At the r2SCAN+rVV10 level, orthorhombic SnCa$_{2}$S$_{4}$ (Cmmm, orthorhombic) (remark: without LO-TO splitting) shows a highest Γ-point phonon frequency of 303 cm^-1. According to r2SCAN+rVV10, orthorhombic SbAsS$_{3}$ (Pnma, orthorhombic) (remark: has imaginary modes; without LO-TO splitting) has a highest Γ-point phonon frequency of 378 cm^-1. According to r2SCAN, hexagonal Ga$_{2}$InAu$_{2}$ (P6$_{3}$/mmc, hexagonal) (remark: without LO-TO splitting) has a highest Γ-point phonon frequency of 166 cm^-1. According to r2SCAN, tetragonal SnAgNaMgS$_{4}$ (I$\bar{4}$, tetragonal) (uniaxial [001] strain of +0.8%) (remark: without LO-TO splitting) has a highest Γ-point phonon frequency of 348 cm^-1. According to r2SCAN, rhombohedral Sn$_{4}$MgSe$_{5}$ (R$\bar{3}$m, rhombohedral) (ε$_{biax}$ = +1% in the (0001) plane, all other strains zero) (remark: without LO-TO splitting) has a highest Γ-point phonon frequency of 226 cm^-1. At the r2SCAN level, orthorhombic GaInZn$_{2}$Ag$_{4}$ (Cmmm, orthorhombic) (uniaxial [001] strain of +0.75%) (remark: without LO-TO splitting) shows a highest Γ-point phonon frequency of 170 cm^-1. At the r2SCAN level, La2Cu2O5 (Pbam) (remark: has imaginary modes; without LO-TO splitting) shows a highest Γ-point phonon frequency of 591 cm^-1. According to r2SCAN, monoclinic SnSrO$_{3}$ (C2/m, monoclinic) (remark: without LO-TO splitting) has a highest Γ-point phonon frequency of 705 cm^-1. According to PBEsol, tetragonal Sr$_{2}$Se$_{3}$ (I4$_{1}$md, tetragonal) (external pressure of 1 GPa) (remark: without LO-TO splitting) has a highest Γ-point phonon frequency of 237 cm^-1. At the r2SCAN level, tetragonal ZnSrO$_{2}$ (I$\bar{4}$2d, tetragonal) (remark: has imaginary modes; without LO-TO splitting) shows a highest Γ-point phonon frequency of 552 cm^-1. At the PET-OMat-S (machine-learned potential) level, tetragonal AgPd$_{2}$Lu (P4/mmm, tetragonal) (at the lattice parameters of ScPd$_{2}$Ag) (remark: without LO-TO splitting) shows a highest Γ-point phonon frequency of 188 cm^-1. At the PBEsol level, cubic CdSrCs$_{2}$Cl$_{6}$ (Fm$\bar{3}$m, cubic) (biaxial ε$_{∥}$ = +0.8%, (110) plane) (remark: without LO-TO splitting) shows a highest Γ-point phonon frequency of 279 cm^-1.